First-principles data

When Ba2CaGa2P4 (space group C2/m) is calculated with r2SCAN+rVV10, the energy spacing of the two uppermost valence bands is 0.08 eV.
We ran r2SCAN+rVV10 on MgBi2 (space group C2/m) and found that its plasma energy ħω_p is 5.27 eV, its vF,rms is 8.81 ×10⁵ m/s, its ρ·λ is 16.5 ×10⁻¹⁶ Ω m², its lowest free-carrier plasma energy is 2.86 eV, its ωp,max is 7.07 eV and its ρ × λ (best axis) is 10.0 ×10⁻¹⁶ Ω m².
We ran r2SCAN on ordered Ba0.5Sr0.5Mg (space group P4/mmm) and found that its reflectance (λ = 450 nm) is 56 %, its reflectance (λ = 550 nm) is 57 %, its reflectance (λ = 633 nm) is 50 % and its reflectance (λ = 650 nm) is 49 %.
When K0.5Ag0.5Ta0.25Nb0.75O3/KTa0.75Nb0.25O3 on NaTaO3(001) is calculated with a dielectric-dependent hybrid with spin–orbit coupling (remark: this method failed a lab check: barrier for electrons), the conduction band offset Ec(second layer) − Ec(first layer) is 0.232 eV.
When La3RhO6 (space group R-3) is calculated with r2SCAN with spin–orbit coupling (remark: The undoped crystal's own electrons and holes change the coefficient by 10 μV/K or more up to 10¹⁸ per cm³ at 900 K, and the second set's often at heavier doping and lower temperature too. Those values hang on the gap, and on giving electrons and holes the same relaxation time. r2SCAN usually makes a gap too narrow. HSE06 gives these bands a gap of 3.23 eV; The holes are so heavy that they may hop rather than move in bands, which the calculation assumes), the thermoelectric power of the undoped crystal parallel to the a axis at 900 K is -656 uV/K and the c-axis Seebeck coefficient αc (undoped, T = 900 K) is -521 uV/K.
When Pb4Cu4TeSSe4 (space group P-1) (-1.2% biaxial strain in the (100) plane) is calculated with HSE06, the calculated VBM–CBM gap is 0.33 eV.
We ran r2SCAN+U+rVV10 on Cs5RbZnCoO5 (space group Cm) and found that its site-projected magnetic moment of Co is 2.35 μ_B.
When orthorhombic chromium monoboride is calculated with r2SCAN, for the best-conducting or the mean polarisation (remark: above a zero of ε1 at 2.40 eV that is too damped to count), the first plasmon energy Ep (best-conducting or mean polarisation) is 10.52 eV.
When Zn3BeTe4 (space group I-42m) is calculated with G0W0 with spin-orbit coupling, the calculated VBM–CBM gap is 2.82 eV.
We ran r2SCAN on Ba4Sn3O10 (space group I4/mmm) and found that its cell length a is 4.143 Å, its c is 29.83 Å, its mass per unit volume is 6.912 g/cm3 and its mean nearest-neighbour distance is 2.235 Å.
We ran r2SCAN, at 300 K with vibrations on CaHf(BO3)2 (space group R-3) and found that its r2SCAN volume at 300 K including vibrational effects is 11.35 Å3/atom.
When Rh7PdZn6Te (space group P3m1) is calculated with r2SCAN (remark: the magnetic order is undecided), the net magnetic moment μ is 0.00 μ_B/atom.
We ran DSH on Sr2AuAsO6 (space group C2/m) ((010) in-plane biaxial strain of +1.5%) and found that its calculated lowest direct bandgap is 4.288 eV.
We ran r2SCAN on Hf5Co2Pt (space group I4/mcm) and found that its unscreened free-carrier plasma energy ħω_p is 2.15 eV, its lowest of the three principal unscreened plasma energies is 1.90 eV, its energy of the lowest-lying plasmon is 17.22 eV, its localised surface plasmon Q factor (−ε1/ε2) for 633 nm light is 0.06, its solar absorptance of an opaque sample is 41 % and its daylight transmittance of a 10 nm film is 21 %.
We ran r2SCAN+rVV10 with HSE06 band edges on a film of monoclinic Y2MoO6(010) on cubic GaN(110) and found that its valence band offset Ev(film) − Ev(substrate) is -1.78 eV and its conduction band offset Ec(film) − Ec(substrate) is -1.45 eV.
We ran r2SCAN on neodymium aluminum oxide (space group R-3c) (T = 600 K) and found that its percentage ratio of third-order to harmonic forces under classical thermal sampling is 16, its 4ph percentage of the scattering rate of heat-carrying modes is 16 and its tunnelling contribution as a percentage of thermal conductivity is 20.
When BaLaB12 (space group Fm-3m) is calculated with r2SCAN, the G is 144 GPa, the elastic modulus is 336 GPa, the Poisson's ratio σ is 0.16, the mass per unit volume is 4.54 g/cm3, the K is 167 GPa and the universal anisotropy is 0.57.
When BiCuVO6 (space group P1) is calculated with r2SCAN+rVV10, the volume per atom is 12.9 Å3/atom.
When LuBiTe3 (space group R-3m) is calculated with r2SCAN+rVV10, the mass per unit volume is 7.46 g/cm3, the energy above the convex hull of competing phases is 39 meV per atom and the E_coh is 3.80 eV/atom.
We ran MACE-MPA-0 (machine-learned potential) on ordered Mg1.5Hg0.5MnSe3 (space group P3m1) (remark: not the ground state) and found that its elastic stiffness c44 is 13.00 GPa, its Poisson's ratio (Voigt–Reuss–Hill average) is 0.354, its longitudinal sound velocity vl (polycrystalline) is 3.839 km/s, its polycrystalline shear wave velocity is 1.826 km/s and its ΘD (elastic) is 202.5 K.
Experimentally, CaF2 (Fm-3m) has a zone-centre LO phonon of 472 cm⁻¹ (fluorite, 80 K) and a Debye temperature of 474 K (fluorite, calorimetric). We ran r2SCAN on calcium difluoride (space group Fm-3m) and found that its frequency of the highest phonon mode is 475 1/cm, its highest long-wavelength LO phonon frequency ωLO is 475 1/cm, its arithmetic mean of the phonon frequencies is 259 1/cm, its θD (from mean phonon frequency) is 497 K, its largest gap in the phonon spectrum is 0 1/cm and its energy of zero-point lattice vibrations is 48.2 meV per atom.
When Ca11GaSb9 (space group Iba2) is calculated with r2SCAN+rVV10, the electron effective mass is 1.90 m_e.
We ran r2SCAN on Hf5Ru6Ga (space group Immm) and found that its number of electrons in occupied 5d states per Hf atom is 2.8, its band center ε_5d − EF of occupied Hf states is -2.75 eV, its number of electrons in occupied 4d states per Ru atom is 7.4, its band center ε_4d − EF of occupied Ru states is -2.40 eV, its number of electrons in occupied 4s states per Ga atom is 1.1 and its band center ε_4s − EF of occupied Ga states is -7.12 eV.
When CuIn3As2S2 (space group P-4m2) (cell parameters taken from CuIn3P2S2) is calculated with r2SCAN, the lowest q = 0 optical phonon frequency ν_opt (minus sign if imaginary) is 38.11 1/cm.